orthorhombic Hf2Mn3Ge4 (Fmmm, orthorhombic) / r²SCAN / magnetic moment 5.88 μB/formula unit
monoclinic Cu2TeS3 (Cc, monoclinic) / HSEsol / magnetic moment 0.00 μB/formula unit
cubic LuNi7O12 (Im-3, cubic) / PBEsol / magnetic moment 1.85 μB/formula unit
rhombohedral Zn5Co19O32 (R3m, rhombohedral) / r²SCAN+U / magnetic moment 0.00 μB/formula unit
monoclinic Al2Zr5O13 (P2/m, monoclinic) / r²SCANh / magnetic moment 0.00 μB/formula unit
K3P (P-3c1) / r²SCAN / magnetic moment 0.00 μB/formula unit
trigonal ZrSnW3N6 (P-3, trigonal) / r²SCAN+rVV10 / magnetic moment 0.00 μB/formula unit
L12 HfRh3 / r²SCAN+rVV10 / magnetic moment 0.00 μB/formula unit